Computed values

r2SCAN+rVV10 with HSE06 band edges predicts that cubic NaCl(100)/tetragonal K2MgH4(001) has a valence band offset of NaCl with respect to K2MgH4 of -2.53 eV and a conduction band offset of NaCl with respect to K2MgH4 of -0.448 eV. r2SCAN+rVV10 with HSE06 band edges gives tetragonal BaO2(001)/monoclinic Ta2O5(110) a valence band offset of BaO2 with respect to Ta2O5 of 0.44 eV and a conduction band offset of BaO2 with respect to Ta2O5 of -0.39 eV. r2SCAN+rVV10 with HSE06 band edges predicts that tetragonal SrS2(100)/rhombohedral Bi2Te3(0001) has a valence band offset of SrS2 with respect to Bi2Te3 of 0.308 eV and a conduction band offset of SrS2 with respect to Bi2Te3 of 2.42 eV. r2SCAN+rVV10 with HSE06 band edges predicts that tetragonal Pb2ZrTiO6(100) [perovskite (110)]/cubic Ge(110), coincidence cell 2 has a valence band offset of Pb2ZrTiO6 with respect to Ge of -2.69 eV. r2SCAN+rVV10 with HSE06 band edges gives trigonal CaMg2Bi2(10-11)/orthorhombic ScAlN2(100) [wurtzite (11-20)] a valence band offset of CaMg2Bi2 with respect to ScAlN2 of 1.62 eV and a conduction band offset of CaMg2Bi2 with respect to ScAlN2 of -2.02 eV. r2SCAN+rVV10 with HSE06 band edges predicts that Fm-3m MgO(100) on Fd-3m MgAl2O4(100) has a valence band offset of MgO with respect to MgAl2O4 of 1.92 eV and a conduction band offset of MgO with respect to MgAl2O4 of 1.34 eV. r2SCAN+rVV10 with HSE06 band edges predicts that cubic InSb(110)/trigonal Sm2O2Se(01-11) (remark: 4f levels left out) has a valence band offset of InSb with respect to Sm2O2Se of 1.36 eV and a conduction band offset of InSb with respect to Sm2O2Se of -1.52 eV. r2SCAN+rVV10 with HSE06 band edges gives half-Heusler LiZnP(110)/fluorite ThO2(110), coincidence cell 2 a valence band offset of LiZnP with respect to ThO2 of 3.27 eV and a conduction band offset of LiZnP with respect to ThO2 of -0.908 eV. r2SCAN+rVV10 with HSE06 band edges gives tetragonal AgInSe2(110)/tetragonal ZnSnAs2(110) (remark: not checked against measurements) a valence band offset of AgInSe2 with respect to ZnSnAs2 of -0.57 eV and a conduction band offset of AgInSe2 with respect to ZnSnAs2 of -0.33 eV. HSE06 gives tetragonal AgGaSe2(110)/tetragonal AgAlSe2(110), coincidence cell 3 (remark: this method missed its lab check) a valence band offset of AgGaSe2 with respect to AgAlSe2 of 0.28 eV and a conduction band offset of AgGaSe2 with respect to AgAlSe2 of -0.63 eV. r2SCAN+rVV10 with HSE06 band edges predicts that Cmcm BaZnOS(010) on P212121 As2O5(100) has a valence band offset of BaZnOS with respect to As2O5 of 2.80 eV and a conduction band offset of BaZnOS with respect to As2O5 of 2.39 eV. r2SCAN+rVV10 with HSE06 band edges predicts that orthorhombic LaInO3(110)/rhombohedral Sb2Te3(0001) has a valence band offset of LaInO3 with respect to Sb2Te3 of -1.50 eV and a conduction band offset of LaInO3 with respect to Sb2Te3 of 2.64 eV. r2SCAN+rVV10 with HSE06 band edges gives tetragonal Sr3SiO5(100)/trigonal SrMg2As2(10-11) a valence band offset of Sr3SiO5 with respect to SrMg2As2 of -2.73 eV and a conduction band offset of Sr3SiO5 with respect to SrMg2As2 of 1.02 eV. r2SCAN+rVV10 with HSE06 band edges predicts that orthorhombic SrCO3(001)/orthorhombic Ta3N5(001) has a valence band offset of SrCO3 with respect to Ta3N5 of -2.60 eV and a conduction band offset of SrCO3 with respect to Ta3N5 of 1.56 eV. r2SCAN+rVV10 with HSE06 band edges predicts that rhombohedral CdCN2(01-12)/orthorhombic YAlO3(001) has a valence band offset of CdCN2 with respect to YAlO3 of 1.51 eV and a conduction band offset of CdCN2 with respect to YAlO3 of -2.25 eV. r2SCAN+rVV10 with HSE06 band edges gives F-43m AlSb(100) on I4/mmm BaO2(001) a valence band offset of AlSb with respect to BaO2 of 1.51 eV and a conduction band offset of AlSb with respect to BaO2 of -0.80 eV. r2SCAN+rVV10 with HSE06 band edges gives Imma SiB3(110) on Fd-3m Ge(110) a valence band offset of SiB3 with respect to Ge of -1.09 eV and a conduction band offset of SiB3 with respect to Ge of 0.42 eV. r2SCAN+rVV10 with HSE06 band edges gives I41/a SrZnF4(112) on R-3m Sr2NI(0001) a valence band offset of SrZnF4 with respect to Sr2NI of -4.42 eV and a conduction band offset of SrZnF4 with respect to Sr2NI of 0.44 eV. r2SCAN+rVV10 with HSE06 band edges gives orthorhombic Ca2Ge(001)/cubic GaAs(111)B a valence band offset of Ca2Ge with respect to GaAs of 0.514 eV and a conduction band offset of Ca2Ge with respect to GaAs of -0.0975 eV. r2SCAN+rVV10 with HSE06 band edges gives cubic HfO2(110)/orthorhombic BaTiO3(010) a valence band offset of HfO2 with respect to BaTiO3 of 0.37 eV and a conduction band offset of HfO2 with respect to BaTiO3 of 2.29 eV. r2SCAN+rVV10 with HSE06 band edges predicts that R-3m KSmS2(10-14) on Fd-3m Si(100) (remark: 4f levels left out) has a valence band offset of KSmS2 with respect to Si of -1.53 eV and a conduction band offset of KSmS2 with respect to Si of 0.442 eV. r2SCAN+rVV10 with HSE06 band edges predicts that tetragonal Bi2O2Se(101)/hexagonal ZnS(10-10) [4H polytype] has a valence band offset of Bi2O2Se with respect to ZnS of 0.31 eV. r2SCAN+rVV10 with HSE06 band edges gives F-43m GaN(100) on P-4m2 HgCdTe2(001) [zincblende (100)] a valence band offset of GaN with respect to HgCdTe2 of -1.60 eV and a conduction band offset of GaN with respect to HgCdTe2 of 0.97 eV. r2SCAN+rVV10 with HSE06 band edges gives tetragonal Ba3In2O6(001)/orthorhombic SrZrO3(010) a valence band offset of Ba3In2O6 with respect to SrZrO3 of 0.716 eV and a conduction band offset of Ba3In2O6 with respect to SrZrO3 of -2.47 eV.